r2SCAN with HSE06's shift gives amorphous H50Si50 at 1.691 g/cm³ (remark: a learned potential made the glass; this method failed a lab check: refractive index) a refractive index at 633 nm of 2.762. r2SCAN with HSE06's shift gives melt-quenched amorphous In0.76Si0.24O1.62 (remark: a learned potential made the glass) a refractive index at 633 nm of 1.939. r2SCAN with HSE06's shift predicts that melt-quenched amorphous In0.62Mg0.29Ga0.09O1.35 (remark: a learned potential made the glass) has a refractive index at 633 nm of 2.013. r2SCAN with HSE06's shift gives amorphous Zn63In16Si11Sn10 oxide (remark: a learned potential made the glass) a refractive index at 633 nm of 1.991. r2SCAN with HSE06's shift gives melt-quenched amorphous Zn0.65In0.35Ox (remark: a learned potential made the glass) a refractive index at 633 nm of 2.170. r2SCAN with HSE06's shift predicts that amorphous In76Ga11Si7Zn6 oxide (remark: a learned potential made the glass) has a refractive index at 633 nm of 2.050. r2SCAN with HSE06's shift predicts that melt-quenched amorphous silicon-carbon-nitrogen-hydrogen (39 at.% Si, 29 at.% C, 14 at.% N and 18 at.% H, 1.949 g/cc) (remark: a learned potential made the glass; this method failed a lab check: refractive index) has a refractive index at 633 nm of 2.119. r2SCAN with HSE06's shift predicts that melt-quenched amorphous In0.49Ga0.22Zn0.22Sn0.07O1.43 (remark: a learned potential made the glass) has a refractive index at 633 nm of 2.066. r2SCAN with HSE06's shift predicts that melt-quenched amorphous Zn0.52Ga0.29W0.19O1.52 (remark: a learned potential made the glass) has a refractive index at 633 nm of 1.974.